- Al<sub>3</sub>Ru<sub>2</sub>Co (P4/mmm): r²SCAN Co 3d electron count per atom (filled states) 8.0, occupied Co 3d band centre relative to E<sub>F</sub> -1.63 eV, Ru 4d electron count per atom (filled states) 7.6, occupied Ru 4d band centre relative to E<sub>F</sub> -2.16 eV, Al 3p electron count per atom (filled states) 2.1, occupied Al 3p band centre relative to E<sub>F</sub> -3.82 eV
- SrGeTe<sub>3</sub> (P2<sub>1</sub>/c): r²SCAN+rVV10 Ge 4s electron count per atom (filled states) 1.4, Ge 4s-band center vs. VBM (occupied states) -9.31 eV, Ge 4p electron count per atom (filled states) 2.5, Te 5s electron count per atom (filled states) 1.8, Te 5s-band center vs. VBM (occupied states) -10.58 eV, Te 5p electron count per atom (filled states) 4.6
- Cu<sub>2</sub>MgCa (Pnma): r²SCAN Cu 3d electron count per atom (filled states) 9.9, occupied Cu 3d band centre relative to E<sub>F</sub> -3.03 eV
- NdMg2 (Fd-3m): r²SCAN Nd 5d electron count per atom (filled states) 2.7, occupied Nd 5d band centre relative to E<sub>F</sub> -1.13 eV
- AgCu<sub>3</sub>Sr<sub>2</sub>P<sub>4</sub> (P-4m2): r²SCAN Cu 3d electron count per atom (filled states) 9.7, occupied Cu 3d band centre relative to E<sub>F</sub> -3.26 eV, Ag 4d electron count per atom (filled states) 9.8, occupied Ag 4d band centre relative to E<sub>F</sub> -5.10 eV, P 3p electron count per atom (filled states) 4.2, occupied P 3p band centre relative to E<sub>F</sub> -3.33 eV
- C<sub>11</sub>H<sub>12</sub>ClFN<sub>2</sub>O<sub>2</sub> (P-1): r²SCAN+rVV10 N 2p electron count per atom (filled states) 3.9, N 2p-band center vs. VBM (occupied states) -6.39 eV, Cl 3p electron count per atom (filled states) 5.1, Cl 3p-band center vs. VBM (occupied states) -4.00 eV, F 2p electron count per atom (filled states) 5.2, F 2p-band center vs. VBM (occupied states) -6.90 eV
- Ra2InRuO6 (Fm-3m, no. 225): r²SCAN O 2p electron count per atom (filled states) 5.1, O 2p-band center vs. VBM (occupied states) -2.44 eV
- IrNi<sub>2</sub>Ge (P4/mmm): r²SCAN Ge 4p electron count per atom (filled states) 2.9, occupied Ge 4p band centre relative to E<sub>F</sub> -5.10 eV
- Al<sub>5</sub>Ir (I4/mcm): r²SCAN Ir 5d electron count per atom (filled states) 8.2, occupied Ir 5d band centre relative to E<sub>F</sub> -3.90 eV, Al 3p electron count per atom (filled states) 2.1, occupied Al 3p band centre relative to E<sub>F</sub> -3.92 eV
- Ra4AcIr3O12 (C2/m): r²SCAN O 2p electron count per atom (filled states) 5.0, O 2p-band center vs. VBM (occupied states) -3.64 eV
- CuCaF<sub>4</sub> (I4<sub>1</sub>/a): r²SCAN+U Cu 3d electron count per atom (filled states) 9.1, Cu 3d-band center vs. VBM (occupied states) -2.16 eV, F 2p electron count per atom (filled states) 5.8, F 2p-band center vs. VBM (occupied states) -1.86 eV
- PdCs<sub>3</sub>F<sub>6</sub> (P4/mnc): r²SCAN Cs 5p electron count per atom (filled states) 5.9, Cs 5p-band center vs. VBM (occupied states) -7.17 eV, Pd 4d electron count per atom (filled states) 7.9, Pd 4d-band center vs. VBM (occupied states) -2.99 eV, F 2p electron count per atom (filled states) 5.7, F 2p-band center vs. VBM (occupied states) -3.50 eV
- Ni<sub>2</sub>YLa (Amm2): r²SCAN Ni 3d electron count per atom (filled states) 8.9, occupied Ni 3d band centre relative to E<sub>F</sub> -1.79 eV
- FeZr<sub>2</sub>Y (Immm): r²SCAN Y 4d electron count per atom (filled states) 2.2, occupied Y 4d band centre relative to E<sub>F</sub> -1.56 eV, Zr 4d electron count per atom (filled states) 3.1, occupied Zr 4d band centre relative to E<sub>F</sub> -1.47 eV, Fe 3d electron count per atom (filled states) 6.9, occupied Fe 3d band centre relative to E<sub>F</sub> -1.70 eV
- Co<sub>8</sub>NbMg<sub>3</sub> (P3m1): r²SCAN Nb 4d electron count per atom (filled states) 4.6, occupied Nb 4d band centre relative to E<sub>F</sub> -2.60 eV, Co 3d electron count per atom (filled states) 7.8, occupied Co 3d band centre relative to E<sub>F</sub> -2.77 eV
- Gd3AgO6 (P-1): r²SCAN Ag 4d electron count per atom (filled states) 9.1, Ag 4d-band center vs. VBM (occupied states) -4.31 eV, Gd 5d electron count per atom (filled states) 1.2, Gd 5d-band center vs. VBM (occupied states) -2.40 eV, Gd 4f electron count per atom (filled states) 7.1, Gd 4f-band center vs. VBM (occupied states) -2.20 eV
- In<sub>2</sub>La<sub>4</sub>O (I4/mmm): r²SCAN In 5p electron count per atom (filled states) 2.4, occupied In 5p band centre relative to E<sub>F</sub> -1.06 eV, O 2p electron count per atom (filled states) 4.7, occupied O 2p band centre relative to E<sub>F</sub> -5.17 eV
- Rb<sub>3</sub>H<sub>6</sub>B (Cmc2<sub>1</sub>): r²SCAN Rb 4p electron count per atom (filled states) 6.0, Rb 4p-band center vs. VBM (occupied states) -10.67 eV, B 2p electron count per atom (filled states) 2.9, B 2p-band center vs. VBM (occupied states) -3.23 eV, H 1s electron count per atom (filled states) 1.2, H 1s-band center vs. VBM (occupied states) -2.41 eV
- Ga<sub>3</sub>Ti<sub>5</sub>Sc (P6<sub>3</sub>/mcm): r²SCAN Sc 3d electron count per atom (filled states) 1.9, occupied Sc 3d band centre relative to E<sub>F</sub> -1.46 eV, Ti 3d electron count per atom (filled states) 2.9, occupied Ti 3d band centre relative to E<sub>F</sub> -1.40 eV, Ga 4s electron count per atom (filled states) 1.2, occupied Ga 4s band centre relative to E<sub>F</sub> -6.81 eV
- Ru<sub>3</sub>Hf<sub>3</sub>SiP<sub>2</sub> (P-62m): r²SCAN P 3p electron count per atom (filled states) 3.6, occupied P 3p band centre relative to E<sub>F</sub> -5.26 eV
- Pt<sub>5</sub>ScSb (P4/mmm): r²SCAN Sb 5p electron count per atom (filled states) 3.3, occupied Sb 5p band centre relative to E<sub>F</sub> -4.99 eV
- Ni<sub>9</sub>NbSb<sub>2</sub> (P4/mmm): r²SCAN Sb 5p electron count per atom (filled states) 3.6, occupied Sb 5p band centre relative to E<sub>F</sub> -5.39 eV
- ZnTi<sub>4</sub>N<sub>2</sub> (Cmcm): r²SCAN Ti 3d electron count per atom (filled states) 2.8, occupied Ti 3d band centre relative to E<sub>F</sub> -2.27 eV, Zn 3d electron count per atom (filled states) 9.9, occupied Zn 3d band centre relative to E<sub>F</sub> -7.47 eV, N 2p electron count per atom (filled states) 4.2, occupied N 2p band centre relative to E<sub>F</sub> -5.18 eV
- GaIr<sub>3</sub>Zr<sub>2</sub> (P6<sub>3</sub>/mmc): r²SCAN Ga 4p electron count per atom (filled states) 2.4, occupied Ga 4p band centre relative to E<sub>F</sub> -4.21 eV